Calculated properties

When C on O's site next to interstitial F in monoclinic HfO2 (space group P21/c) is calculated with PBE0 (remark: C_O–F_i(+3) can rearrange into a lower defect; C_O–F_i can rearrange into a lower defect), the metastable transition level above valence band (+3/+2) is 3.26 eV.